Calculated properties

ordered Mg₀.₂Zn₀.₈Se₀.₈Te₀.₂ [Cm, no. 8]
functional: HSE06
formation energy: -0.92 eV/atom